Compound; Space group; Functional; Result
NaSbP₂Se₆; No. 14; r2SCAN+rVV10; volume of the conventional unit cell (40 atoms) 1009 Å³
rock salt indium arsenide; No. 225; DFT-PBE; "unit cell volume 189.0 Å³; number of atoms in the cell 8"
Zr₅Pb₃; No. 193; PET-OMat (a learned potential that was trained on PBE), at its own relaxed structure and not DFT's; "unit cell volume (16 atoms) 380.0 Å³; volume per atom 23.75 Å³"
MgZnSn2As2P2; C2; DFT-r2SCAN; "volume of the conventional unit cell 400.8 Å³; number of formula units Z 2"
Lu₂Ni₂GaGe₃; No. 38; DFT-r2SCAN; volume of the unit cell (16 atoms) 270.6 Å³
hafnium silicate; No. 65; DFT (LDA); "unit cell volume 118.9 Å³; number of formula units Z 2; volume per atom 9.911 Å³"
rubidium tribromide; No. 166; WC; "conventional cell volume (hexagonal axes) 582.1 Å³; number of formula units Z 3; volume per atom 48.50 Å³"
rock-salt YbS; Fm-3m; revPBE; "volume of the conventional unit cell 180.2 Å³; number of atoms in the cell 8; volume per atom 22.52 Å³"
Zr3SiS; Cmcm; HSE12; "unit cell volume 381.8 Å³; number of atoms in the cell 20"
Na₃Tl₃MgCl₈; No. 166; r2SCAN+rVV10; "cell volume V (hexagonal axes, Z = 3) 1221 Å³; volume per atom 27.14 Å³"
W₂Mo; No. 69; PET-OMat-S (machine-learned potential); unit-cell volume (12 atoms) 192.6 Å³
IrRh; No. 187; OFR2; volume of the conventional unit cell (Z = 1) 27.78 Å³